DFT results

According to r2SCAN+rVV10 shifted to the HSE06 gap, RbLaGeSe₄ (P2₁) has a refractive index at 589 nm nearly normal to the ab plane of 2.42, an index of refraction at 7° to the a-axis for a wavelength of 589 nm of 2.57 and an index of refraction along b at a wavelength of 589 nm of 2.58. According to DFT (PBEsol), PbCd₃S₃Te (R3m) has a ΔHf of -0.45 eV/atom.